Computed values

CaCr2O4 in Pnma, (101) surface, ending in O over O and Cr, from the bulk band edges
functional: HSE06
surface electron affinity: 2.14 eV

Sc2MnCuGa4 in Amm2
functional: r²SCAN
elastic constant (C44): 41.3 GPa
elastic constant (C55): 60.5 GPa
elastic constant (C66): 85.8 GPa

cobalt pyrophosphate in P-1
functional: HSE06
electronic permittivity: 3.06
refractive index: 1.75
birefringence: 0.024
reflectance below the gap: 0.074
electronic polarisability: 11.6 Å³ per formula unit

TbBi2O4Br in P4/mmm, bromine vacancy (VBr)
functional: HSE06
remark: 4f levels left out
transition level above valence band (+1/0): 2.27 eV
transition level below conduction band (+1/0): 0.00 eV

HfZrTiNb in P4mm
functional: r²SCAN
formation energy: 0.09 eV per atom

ordered Mg0.5Cd0.5Te0.25Se0.75 in C2
functional: r²SCAN and r²SCAN+rVV10
highest polar longitudinal frequency: 313 cm-1

NiRh4AuGa2 in P4/mmm
functional: r²SCAN
sizes of spin moments (with spin-orbit coupling, Ni): 1.10 μB
sizes of spin moments (with spin-orbit coupling, Rh): 0.45 μB
net spin moment (with spin-orbit coupling): 2.74 μB per formula unit

Ti4FeNi in F-43m
functional: r²SCAN
nearest neighbours (Ti–Ni): 2.44 Å
nearest neighbours (Ti–Fe): 2.58 Å

SrCu4Sn12 in Im-3
functional: r²SCAN
unscreened plasma energy of free electrons: 4.03 eV
lowest plasmon: 13.61 eV
plasmonic quality −ε1/ε2 at 633 nm: 0.87
sunlight absorbed by an opaque piece: 25 %
daylight through a 10 nm film: 16 %
mean interband ε2 from 800 to 2500 nm: 73

FrBrCl in C2/m
functional: r²SCAN
lowest optical phonon at the zone centre (negative if imaginary): 17.68 cm⁻¹
mean electronic relative permittivity: 3.092
long-wavelength refractive index (mean over directions): 1.758

CsNa2HgF6 in C2/m
functional: r²SCAN
formation energy: -2.28 eV per atom

sodium tetraiodoindate in I-4
functional: r²SCAN
lattice constant a: 7.399 Å
lattice constant c: 10.94 Å
density: 3.580 g/cm³
mean distance to the nearest neighbour: 2.804 Å

K4RhIr3Se8 in R-3m
functional: r²SCAN
formation energy: -0.79 eV per atom

RbTlCr2O8 in P-3
functional: r²SCAN
hole mass (in the ab plane): 4.0 m_e
hole mass (along c): 4.7 m_e

Co4Pd2Pt in Cmmm
functional: r²SCAN
states at Fermi level with spin-orbit coupling: 0.76 per eV per atom

ordered ZnSe0.875S0.125 in F-43m, Zn_i diffusion, ion charge: 2, path: the easiest
functional: r²SCAN on a learned potential's paths
migration barrier: 0.64 eV

Mg2Mn2Ta2O9 in P-3c1
functional: r²SCAN+U
volume: 11.3 Å³ per atom

ordered BeSnAs1.5P0.5 in C2, tin vacancy (VSn)
functional: r²SCAN with HSE06 band edges
unpaired electrons (charge +1): 1
unpaired electrons (charge 0): 0.00

K4Ac3PaSe8 in R-3m
functional: r²SCAN+rVV10
states at the Fermi level: 0.26 per eV per atom

Ca2Pd2O5 in Pmc21, no spin
functional: r²SCAN
volume: 12.5 Å³ per atom

ordered Ba0.25Sr0.75O in Pm-3m, at 300 K
functional: r²SCAN
median free path (heat carriers): 23 nm
median speed (heat carriers): 2.9 km/s
median lifetime (heat carriers): 8.7 ps

(10-12) LaPdAs surface in P63/mmc, PdAs termination above 2 La
functional: r²SCAN
tensile surface stress averaged over directions: 0.8 N/m

Sr2Pt3Sb4 in P-4m2
functional: PET-OMat-S (machine-learned potential)
remark: without LO-TO splitting
highest zone-center phonon: 178 cm⁻¹

YRh4Sn3 in R-3m
functional: r²SCAN
states at the Fermi level: 0.43 per eV per atom

Pnma Sr2Ge(010) on F-43m CdTe(111)B
functional: r²SCAN+rVV10
work of separation: 1.27 J/m²
shortest distance across: 2.67 Å
interface dipole: -2.49 eV

Sr2Pt4InGe3 in P-4m2
functional: r²SCAN
electrons per atom (filled shells, Pt 5d): 9.1
band centre from the Fermi level (filled shells, Pt 5d): -3.55 eV
electrons per atom (filled shells, In 5s): 1.3
band centre from the Fermi level (filled shells, In 5s): -5.91 eV
electrons per atom (filled shells, In 5p): 2.1
band centre from the Fermi level (filled shells, In 5p): -3.50 eV

SnSe2 in R-3m, holes
functional: HSE06 + SOC
Seebeck coefficient at 600 K (doping 1e+18 per cm³): 787 μV/K
Seebeck coefficient at 600 K (doping 1e+19 per cm³): 591 μV/K
Seebeck coefficient at 600 K (doping 1e+20 per cm³): 393 μV/K
Seebeck coefficient at 600 K (doping 1e+21 per cm³): 197 μV/K

copper zinc germanium selenide in I-4
functional: r²SCAN + SOC
remark: The undoped crystal's own electrons and holes change the coefficient by 10 μV/K or more up to 10¹⁹ per cm³ at 600 K and up to 10²⁰ at 900 K, and the second set's often at heavier doping and lower temperature too. Those values, of which some even have their sign reversed, hang on the gap, and on giving electrons and holes the same relaxation time. r2SCAN usually makes a gap too narrow. HSE06 gives these bands a gap of 0.99 eV
undoped Seebeck coefficient (a, 300 K): -383 μV/K
undoped Seebeck coefficient (a, 600 K): -200 μV/K
undoped Seebeck coefficient (a, 900 K): -143 μV/K
undoped Seebeck coefficient (c, 300 K): -351 μV/K
undoped Seebeck coefficient (c, 600 K): -178 μV/K
undoped Seebeck coefficient (c, 900 K): -94 μV/K

FeCo4Ni8 in C2/m
functional: r²SCAN
volume: 10.7 Å³ per atom

RaNH in I4mm
functional: r²SCAN
electron density of states mass: 0.26 m_e
effective density of conduction states at 300 K: 3.3e+18 per cm³
distance to the next conduction band: 2.54 eV
hole mass: 0.93 m_e
hole density of states mass: 2.4 m_e
effective density of valence states at 300 K: 9.1e+19 per cm³

InSbSe in Pm, hole carriers
functional: HSE06 + SOC
Seebeck coefficient at 300 K (doping 1e+18 per cm³): 477 μV/K
Seebeck coefficient at 300 K (doping 1e+19 per cm³): 281 μV/K
Seebeck coefficient at 300 K (doping 1e+20 per cm³): 108 μV/K
Seebeck coefficient at 300 K (doping 1e+21 per cm³): 23 μV/K

Ba2SiSe5 in Cm
functional: HSE06
calculated band gap: 1.75 eV